Simulation summary

According to PET-OMAD-S (machine-learned potential), Ag6InAuS4 (#148) has a volume of the conventional unit cell (hexagonal axes) of 699.5 Å³ and a number of formula units Z of 3.
At the PBEsol level, Co3ZnAl2 (#123) shows a unit cell volume (6 atoms) of 67.49 Å³.
According to PBEsol, spinel HgCr2S4 has a unit cell volume (56 atoms) of 1051 Å³.
According to LDA, Ti4WNi3 (P4/mmm) has a unit cell volume (Z = 1) of 106.6 Å³.
According to PET-MAD-S 1.6 (machine-learned potential), CdBe2HgTe4 (I-42m) has a unit-cell volume of 455.0 Å³ and a number of formula units Z of 2.
According to r²SCAN, Ga2B4N3P3 (#156) has a conventional cell volume of 134.2 Å³ and a number of formula units Z of 1.
At the HSE06 level, Rb3RhCl6 (P-3m1) shows a volume of the unit cell (Z = 1) of 360.7 Å³.
According to optB86b-vdW, tetragonal LaC2 (#139) has a unit-cell volume of 100.6 Å³, a number of formula units Z of 2 and a volume per atom of 16.77 Å³.
According to r2SCAN+rVV10, SnTeO4 (#62) has a unit cell volume (Z = 4) of 403.4 Å³ and a volume per atom of 16.81 Å³.
At the r²SCAN level, CaMg3O4 (#65) shows a cell volume V of 167.1 Å³, a number of formula units Z of 2 and a volume per atom of 10.44 Å³.
At the HSE06 level, NaCd2AlS4 (#121) shows a unit cell volume (16 atoms) of 387.2 Å³ and a volume per atom of 24.20 Å³.
At the HSE06 level, Sn3SSeTe (#44) shows a unit-cell volume of 342.1 Å³ and a number of atoms in the cell of 12.
At the LDA level, Nb2MoPt (Fm-3m) shows a unit cell volume of 255.6 Å³ and a number of formula units Z of 4.
At the r2SCAN+rVV10 level, Ca4Bi3 (I-43d) shows a unit cell volume (Z = 4) of 882.6 Å³.
According to PET-OMAD-S (machine-learned potential), AlB5N6 (#156) has a unit-cell volume (12 atoms) of 79.43 Å³.
At the PBEsol level, TiNbB2 (#38) shows a conventional cell volume of 86.38 Å³, a number of atoms in the cell of 8 and a volume per atom of 10.80 Å³.
According to r2SCAN+rVV10, Cs3Pb2SnCl9 (P-3m1) has a cell volume V (Z = 1) of 525.0 Å³.
At the r²SCAN level, HfNi (#62) shows a cell volume V (8 atoms) of 128.2 Å³.
According to PBEsol, HfNb (#166) has a unit cell volume (hexagonal axes) of 118.1 Å³ and a number of atoms in the cell of 6.
According to PET-OMat-S (machine-learned potential), YNi2Ga (#194) has a unit cell volume (Z = 2) of 131.2 Å³ and a volume per atom of 16.40 Å³.
At the r²SCAN level, K2Ag4S3 (#12) shows a cell volume V of 824.4 Å³ and a number of atoms in the cell of 36.
At the PET-OMAD-S (machine-learned potential) level, Mg4ZnS5 (#160) shows a volume of the conventional unit cell (hexagonal axes, 30 atoms) of 655.2 Å³ and a volume per atom of 21.84 Å³.
According to r2SCAN+rVV10, Ba3Au2Zn2Sb4 (#164) has a cell volume of 329.3 Å³ and a number of atoms in the cell of 11.
According to PET-OMat-S (machine-learned potential), AlNbC2 (P63mc) has a unit cell volume of 106.8 Å³ and a number of atoms in the cell of 8.